Calculated properties

When monoclinic Pd2P4SO11 (P2, monoclinic) is calculated with PBEsol, the static dielectric constant κ is 5.
We ran r²SCAN on monoclinic Mg2Zn2Se3Te (C2, monoclinic) (lattice parameters set to Cd2Zn2Se3Te values) and found that its frequency of the lowest Γ-point optical mode (negative values denote imaginary frequencies) is 73.16 1/cm.
We ran r²SCAN with HSE06 band edges on a Sn vacancy in tetragonal ordered Sn0.5Ge0.5O2 (I41md, tetragonal) (at the defect's most favorable μ limit) and found that its formation energy at the VBM for charge state +3 is 5.29 eV, its formation energy at the VBM for charge state +1 is 6.67 eV, its formation energy at the VBM for charge state 0 is 8.04 eV and its formation energy at the VBM for charge state -1 is 10.21 eV.
We ran PBEsol+D3(BJ) on rhombohedral Ag6SbPS6 (R3, rhombohedral) and found that its volume per atom is 19 Å³ per atom.
We ran r²SCAN shifted to the HSE06 gap on tetragonal Li2Ti2NiPdGa2 (P-4m2, tetragonal) and found that its refractive index extrapolated to infinite wavelength is 4.60, its high-frequency dielectric constant is 21.1, its optical constant n at 589 nm is 5.26, its long-wavelength Δn is 0.065, its optical birefringence at 589 nm is 0.388 and its direct absorption edge (α = 1 μm⁻¹) is 1.37 eV.
When monoclinic Cu3Sn(PO4)4 (Pm, monoclinic) is calculated with r²SCAN, the electron effective mass along [010] is 0.47 m0.
We ran r²SCAN on hexagonal Ce3AgGeS7 (P63, hexagonal) and found that its on-site magnetic moment m_Ce is 0.99 μB.
We ran r²SCAN on tetragonal DyMn12 (I-4m2, tetragonal) and found that its Mn–Mn nearest-neighbor distance is 2.51 Å and its shortest Dy–Mn bond length is 3.13 Å.
We ran r²SCAN+U on rhombohedral Ni2CrTi3(PO4)6 (R3, rhombohedral) and found that its ΔE to next VB (same spin) is 2.58 eV and its depth of the opposite-spin valence-band top below the VBM is 2.00 eV.
We ran r²SCAN with spin–orbit coupling on valence-band holes in rhombohedral Li3In2(PO4)3 (R-3, rhombohedral) (remark: The holes are so heavy that they may hop rather than move in bands, which the calculation assumes) and found that its Seebeck coefficient α for a doping density of 1e+18/cm³ at 600 K is 810 μV/K, its Seebeck coefficient α for a doping density of 1e+19/cm³ at 600 K is 612 μV/K, its Seebeck coefficient α for a doping density of 1e+20/cm³ at 600 K is 414 μV/K and its Seebeck coefficient α for a doping density of 1e+21/cm³ at 600 K is 216 μV/K.
We ran r²SCAN with spin–orbit coupling on electrons as charge carriers in trigonal BaCa2Bi2 (P-3m1, trigonal) (remark: The undoped crystal's own electrons and holes change the coefficient by 10 μV/K or more up to 10¹⁸ per cm³ at 900 K, and the second set's often at heavier doping and lower temperature too. Those values hang on the gap, and on giving electrons and holes the same relaxation time. r2SCAN usually makes a gap too narrow. HSE06 gives these bands a gap of 1.18 eV) and found that its Seebeck coefficient α for a doping density of 1e+18/cm³ at 300 K is -537 μV/K, its Seebeck coefficient α for a doping density of 1e+19/cm³ at 300 K is -340 μV/K, its Seebeck coefficient α for a doping density of 1e+20/cm³ at 300 K is -160 μV/K and its Seebeck coefficient α for a doping density of 1e+21/cm³ at 300 K is -42 μV/K.
When monoclinic Cu2MgSiTe3S (Cm, monoclinic) is calculated with r²SCAN+rVV10, the frequency of the highest phonon mode is 452 1/cm, the highest LO phonon frequency at Γ is 452 1/cm, the arithmetic mean of the phonon frequencies is 175 1/cm, the Debye temperature from the first moment of the phonon density of states is 336 K, the width of the largest phonon bandgap is 57 1/cm and the zero-point vibrational energy (ZPVE) is 32.6 meV per atom.
When hexagonal Sr5Bi3 (P63/mcm, hexagonal) is calculated with r²SCAN+rVV10, the ħω_p is 0.52 eV, the √⟨v_F²⟩ is 2.67 ×10⁵ m/s, the ρλ is 554 ×10⁻¹⁶ Ω m², the ħω_p,min is 0.33 eV, the ħω_p (max) is 0.76 eV and the product of resistivity and electron mean free path along the most favourable axis is 291 ×10⁻¹⁶ Ω m².
When monoclinic KNa2POS3 (Cm, monoclinic) (under 1 GPa) is calculated with HSE06, the volume per atom is 22 Å³ per atom.
When Au6In5GeSe12 (P1) is calculated with r²SCAN, the mass density is 6.74 g/cm3, the E_hull (compound itself excluded from the hull) is 38 meV per atom and the cohesive energy is 3.18 eV per atom.
We ran r²SCAN on monoclinic YMg11Au (C2/m, monoclinic) and found that its number of interstitial electrons per formula unit is 4.35.
We ran r²SCAN+rVV10 with HSE06 band edges on a vertical HfSe3/Bi2Te3 heterostructure of monolayers (remark: this method failed a lab check: barrier for holes) and found that its valence band lineup (Bi2Te3 measured from HfSe3) is 0.0955 eV.
We ran r²SCAN on a hole trapped by its own lattice distortion in hexagonal Sc2(SeO3)3 (P63/m, hexagonal) and found that its E_trap is 0.82 eV, its trap level above the valence band edge is 2.14 eV, its lattice deformation energy is 1.32 eV and its hopping barrier is 0.36 eV.
When Mg2CuGa2 (C2/m) is calculated with r²SCAN, the interband imaginary permittivity ε″ at 3 eV is 16 and the interband imaginary permittivity ε″ at 5 eV is 3.4.
We ran r²SCAN+rVV10 on rhombohedral SbS24I3 (R3m, rhombohedral) and found that its effective mass of electrons in the (001) plane is 1.5 m0 and its effective electron mass in the c direction is 4.6 m0.
We ran r²SCAN+rVV10 on monoclinic NH4Au(SCN)2 (C2/c, monoclinic) and found that its mean Bader atomic volume of gold is 26.6 Å^3, its mean Bader atomic volume of carbon is 10.3 Å^3, its mean Bader atomic volume of nitrogen is 18.3 Å^3, its mean Bader atomic volume of hydrogen is 2.8 Å^3 and its mean Bader atomic volume of sulfur is 25.6 Å^3.
We ran r²SCAN on orthorhombic Mn2B (Fddd) and found that its bulk modulus K is 221 GPa.
When triclinic Cu5Ga4 (P-1, triclinic) is calculated with r²SCAN, the CIE L* is 89, the redness (a*) is 0.00, the b* is 4 and the CIELAB chroma is 4.
We ran r²SCAN on orthorhombic Hf3Fe4P4 (Immm, orthorhombic) and found that its on-site magnetic moment m_Fe is 2.14 μB.